crystal  symmetry  functional  result
double perovskite Cs2LiGdCl6  -  r2SCAN+rVV10  mean Bader effective charge QB of Cs 0.87 e; mean Bader effective charge QB of Li 0.92 e; mean Bader effective charge QB of Gd 2.08 e; mean Bader effective charge QB of Cl -0.79 e
Ba3CuSb2O9  C2/m  r2SCAN+U  mean Bader effective charge QB of Ba 1.59 e; mean Bader effective charge QB of Cu 1.33 e; mean Bader effective charge QB of Sb 3.00 e; mean Bader effective charge QB of O -1.35 e